Calculated properties

Q: What does r²SCAN give for ZrVCu$_2$Ge$_4$ (P4mm)?
A: The ΔH$_f$ is -0.29 eV atom⁻¹.